{"formula": "Mg2ScAlSe5", "sg": "P-3m1", "xc": "r2SCAN+rVV10", "conventional cell volume (18 atoms) [Å³]": 409.9}
{"formula": "Ba2Ag4Ga3Al", "sg": "P-4m2", "xc": "r²SCAN", "unit cell volume [Å³]": 234.9, "number of formula units Z": 1, "volume per atom [Å³]": 23.49}
{"formula": "B2 CoSi", "xc": "LDA", "unit-cell volume [Å³]": 20.42, "number of formula units Z": 1, "volume per atom [Å³]": 10.21}
{"formula": "ε-Ag2V4O11", "sg": "#12", "xc": "r²SCAN", "unit-cell volume (Z = 2) [Å³]": 406.6}
{"formula": "MnAuZn", "sg": "I4mm", "xc": "r²SCAN", "volume of the unit cell [Å³]": 94.26, "number of atoms in the cell": 6}
{"formula": "rhombohedral CaSnO3", "sg": "#148", "xc": "r²SCAN", "conventional cell volume (hexagonal axes) [Å³]": 401.1, "number of formula units Z": 6}
{"formula": "Ba6MgZnS8", "sg": "R32", "xc": "GGA-PBEsol", "unit cell volume (hexagonal axes) [Å³]": 1361, "number of formula units Z": 3, "volume per atom [Å³]": 28.35}
{"formula": "cubic AgInC4N4", "sg": "#215", "xc": "WC", "cell volume V [Å³]": 255.7, "number of formula units Z": 1}
{"formula": "hexagonal UPd2Al3", "sg": "#191", "xc": "MACE-MPA-0 (machine-learned potential)", "remark": "not the ground state", "volume of the conventional unit cell [Å³]": 106.2, "number of atoms in the cell": 6}
{"formula": "tetragonal KAlSi4Te10", "sg": "#82", "xc": "r²SCAN", "volume of the conventional unit cell (32 atoms) [Å³]": 1436}
{"formula": "monoclinic CaGa2C2", "sg": "#10", "xc": "MACE-MPA-0 (machine-learned potential)", "conventional cell volume [Å³]": 76.03, "number of atoms in the cell": 5}
{"formula": "monoclinic La4RuCl5", "sg": "#12", "xc": "r2SCAN+rVV10", "volume of the unit cell (20 atoms) [Å³]": 583.4}